DFT results

## LaMgIrGe2 [I-4m2]
r²SCAN results
stiffness matrix element C11: 171 GPa
stiffness matrix element C12: 72.6 GPa
stiffness matrix element C13: 74.3 GPa
stiffness matrix element C33: 182 GPa
stiffness matrix element C44: 72.0 GPa
stiffness matrix element C66: 59.1 GPa

## CsAl(SO4)2 [P-3m1]
r²SCAN results
mean net atomic charge of Cs from Bader analysis: 0.93 e
mean net atomic charge of Al from Bader analysis: 2.65 e
mean net atomic charge of S from Bader analysis: 4.18 e
mean net atomic charge of O from Bader analysis: -1.49 e

## Na2UTe2O10 [C2/m]
HSE results
high-frequency relative permittivity: 3.29
index of refraction: 1.81
Δn: 0.196
below-gap reflectance: 0.084
electronic polarisability: 21.6 Å³ per formula unit

## CaMo2O4 [Pnma], temperature: 300
Boltzmann equation in PET-OMat, on a structure that the potential relaxed and DFT didn't results
directionally averaged lattice contribution to the thermal conductivity at 300 K (MLFF + BTE): 6.88 W/mK
phonon thermal conductivity in the direction of highest conductivity at 300 K from Boltzmann transport calculations with an ML potential: 12.31 W/mK
κ_L along the lowest-κ direction at 300 K (MLIP, BTE): 3.28 W/mK
max-to-min anisotropy ratio of the phonon thermal conductivity at 300 K from BTE calculations with a machine-learned force field: 3.76
isotopically pure mean κ_L at 300 K (MLIP, BTE): 7.01 W/mK
average fractional linewidth Γ/ω at T = 300 K from the phonon BTE with an ML potential: 1.70 %

## CuPuF6 [P-1]
r2SCAN shifted to the HSE06 gap results
RI at 589 nm (vibration direction 51° from b): 1.62
589 nm refractive index along an indicatrix axis inclined at 27° to a: 1.64
refractive index at 40° from [001] at a wavelength of 589 nm: 1.70

## LiAlO2 [I-42d]
r2SCAN+rVV10 results
G: 60 GPa
Young's modulus E: 151 GPa

## SrAg4 [I4/mmm]
AM05 results
formation energy per atom: -0.09 eV/atom

## Ti2ScN [R-3m]
PBEsol+DMFT results
highest long-lived on-site d-electron moment in the paramagnetic (PM) phase: 0.142 μB
max. instantaneous d moment: 1.561 μB
m*/m_band: 1.138

## Co3Ga [I4/mmm]
r²SCAN results
incompressibility: 171 GPa

## Tl4PoBr2 [I-42d]
r2SCAN+rVV10 results
theoretical lowest direct energy gap with spin–orbit effects: 0.82 eV

## melt-quenched amorphous H50B20N18C12 (2.376 g/cc)
r2SCAN+rVV10 results
remark: a learned potential made the glass; the glass is under strong stress; this method failed its lab check; its conductivities tend to be low
Allen–Feldman (AF) thermal conductivity at T = 300 K: 1.50 W/mK
D_th at 300 K: 0.632 mm²/s

## MnCoAl [P4/nmm]
PET-OMat-S (machine-learned potential) results
formation energy per atom: -0.28 eV/atom

## P4/nmm BiOF(001) on I-4 Cu2ZnGeTe4(001)
r2SCAN+rVV10 results
work of separation: 0.44 J/m2
closest atomic contact across the interface: 1.93 Å

## SrLaAuTe2Se [Cmcm], hole carriers
r2SCAN+SOC results
remark: The undoped crystal's own electrons and holes change the coefficient by 10 μV/K or more up to 10¹⁸ per cm³ at 900 K, and the second set's often at heavier doping and lower temperature too. Those values hang on the gap, and on giving electrons and holes the same relaxation time. r2SCAN usually makes a gap too narrow
(S²σ/τ)_max at T = 300 K subject to abs(S) ≥ 100 μV/K: 4.9 ×10¹⁰ W/(m K² s)

## Si(CN2)2 [Pn-3m], Si-site B, in equilibrium with the phases into which the crystal would decompose
r2SCAN with HSE06 band edges results
remark: further charges may be stable; The perfect crystal gains by a distortion that a defect or a carrier set off in another calculation, so it is probably unstable at 0 K, and these numbers are for the undistorted form
defect formation energy of the 0 charge state for E_F at the valence band edge: 2.37 eV
defect formation energy of the -1 charge state for E_F at the valence band edge: 3.94 eV

## BaSrCaWO6 [F-43m]
r²SCAN results
theoretical electronic band gap: 3.27 eV

## Y2Bi [I4/mmm]
r2SCAN+rVV10 results
incompressibility: 56 GPa

## anti-K2NiF4-type K4OBr2
r2SCAN+rVV10 results
incompressibility: 20 GPa

## Ca2InSn [P2_1/m]
r²SCAN results
stiffness matrix element C11: 75.9 GPa
stiffness matrix element C12: 21.3 GPa
stiffness matrix element C13: 24.2 GPa
stiffness matrix element C22: 82.9 GPa
stiffness matrix element C23: 21.6 GPa
stiffness matrix element C33: 59.2 GPa

## Ta8Ir [I4/mmm]
rev-vdW-DF2 results
theoretical electronic band gap: 0.00 eV

## GdNbO4 [I4_1/a]
v2-sregTM results
net spin moment: 1.17 μB per atom

## KNaPaTe3 [P2_1/m]
r2SCAN+rVV10 results
V/N: 35.0 Å3/atom

## Ag2In2SiS6 [Cc]
r²SCAN results
n(Ag 4d) per atom summed over filled states: 9.9
normalized first moment of the occupied Ag 4d projected density of states about the VBM: -2.60 eV
n(In 5s) per atom summed over filled states: 1.0
normalized first moment of the occupied In 5s projected density of states about the VBM: -6.36 eV
n(In 5p) per atom summed over filled states: 1.5
n(Si 3p) per atom summed over filled states: 2.2

## Ba2Zn2PBiO [Cm]
r²SCAN results
orientationally averaged effective hole mass (harmonic average): 0.214 m_0

## ordered Cd0.4Hg0.6S0.2Te0.8 [Cm], -0.8% uniaxial strain along [010]
Stillinger-Weber (force field) results
V/N: 31.7 Å3/atom

## MnCuP [Pnma]
r²SCAN results
incompressibility: 101 GPa

## Y2ScAlO6 [R-3], -0.8% uniaxial strain along [0001]
GGA-PBEsol results
static dielectric constant: 26.1

## VNbO4 [Cmm2]
HSE results
maximum atom-resolved spin moment: 1.561 μB

## InPbIO6 [P312]
GGA-PBEsol results
formation energy per atom: -1.03 eV/atom

## HfNi3Zn9 [C2/m]
r²SCAN results
unscreened free-carrier plasma energy ħω_p: 3.82 eV
minimum Drude plasma frequency over polarization directions: 3.50 eV
lowest plasmon energy ħω_pl: 13.47 eV
plasmonic quality factor −ε_1/ε_2 at 633 nm: 0.28
solar absorptance at zero transmittance: 35 %
visible light transmission (VLT) through a 10 nm film: 27 %

## ordered In0.8Al0.2P0.2As0.8 [Cm]
LDA results
theoretical electronic band gap: 0.00 eV

## Ni3CdGe2 [P6/mmm]
PBEsol+DMFT at 600 K with a fixed double counting results
minimum of the magnetic-ion character at the VBM and at the CBM (DMFT, 0 if gapless or if the gap is set by a wide band): 0.00 %